Calculated properties

Compound, Space group, Case, Functional, Remark, Result
γ-Ge3N4, Fd-3m, N vacancy, r2SCAN with HSE06 band edges, -, number of unpaired electrons in the +3 charge state 0.00; number of unpaired electrons in the +2 charge state 1; number of unpaired electrons in the +1 charge state 0.00; number of unpaired electrons in the 0 charge state 1; number of unpaired electrons in the -1 charge state 0.00
ordered Mg₀.₁₂₅Cd₀.₈₇₅Te, "F4̄3m, cubic", Teᵢ, r2SCAN+rVV10 with HSE06 band edges, -, number of unpaired electrons in the +2 charge state 0.00; number of unpaired electrons in the +1 charge state 1; number of unpaired electrons in the 0 charge state 0.00
Hf₂N₂S, "Immm, orthorhombic", Nb_Hf, r2SCAN with HSE06 band edges, -, number of unpaired electrons in the +1 charge state 0.00; number of unpaired electrons in the 0 charge state 1; number of unpaired electrons in the -1 charge state 2; number of unpaired electrons in the -3 charge state 0.00
ordered BaSe₀.₈S₀.₂, "Immm, orthorhombic", V_S, r2SCAN+rVV10 with HSE06 band edges, further charges may be stable, number of unpaired electrons in the +2 charge state 0.00; number of unpaired electrons in the +1 charge state 1; number of unpaired electrons in the 0 charge state 0.00
β-BaHfP₂O₈, -, "N_O, 6i Wyckoff site with reduced coordinates (0.18, 0.82, 0.33)", r2SCAN with HSE06 band edges, "The perfect crystal gains by a distortion that a defect or a carrier set off in another calculation, so it is probably unstable at 0 K, and these numbers are for the undistorted form", number of unpaired electrons in the +1 charge state 2; number of unpaired electrons in the 0 charge state 1; number of unpaired electrons in the -1 charge state 0.00
Mg2OSe, Pmmn, Se vacancy, r2SCAN with HSE06 band edges, -, number of unpaired electrons in the +2 charge state 0.00; number of unpaired electrons in the +1 charge state 1; number of unpaired electrons in the 0 charge state 0.00; number of unpaired electrons in the -1 charge state 1
TiS₃, "P2₁/m, monoclinic", "P_S, Wyck. 2e, frac. coords [0.03, 0.25, 0.82]", r2SCAN+rVV10 with HSE06 band edges, -, number of unpaired electrons in the +3 charge state 0.00; number of unpaired electrons in the +1 charge state 0.00; number of unpaired electrons in the 0 charge state 1; number of unpaired electrons in the -1 charge state 0.00
V₂Zn₄O₉, "P2₁, monoclinic", "Al_Zn, on the 2a site, fractional coordinates 0.28, 0.7, 0.39", r2SCAN with HSE06 band edges, further charges may be stable, number of unpaired electrons in the +1 charge state 0.00; number of unpaired electrons in the 0 charge state 1
spinel In₂ZnO₄, "Fd3̄m, cubic", N_O, r2SCAN with HSE06 band edges, -, number of unpaired electrons in the +1 charge state 2; number of unpaired electrons in the 0 charge state 1; number of unpaired electrons in the -1 charge state 0.00
WCa₃O₆, "R3̄, rhombohedral", Oᵢ, r2SCAN with HSE06 band edges, further charges may be stable, number of unpaired electrons in the +1 charge state 1; number of unpaired electrons in the 0 charge state 0.00; number of unpaired electrons in the -2 charge state 0.00
ordered Mg₀.₁₂₅Zn₀.₈₇₅O, "P3m1, trigonal", Oᵢ, r2SCAN with HSE06 band edges, further charges may be stable, number of unpaired electrons in the +1 charge state 1; number of unpaired electrons in the 0 charge state 0.00; number of unpaired electrons in the -2 charge state 0.00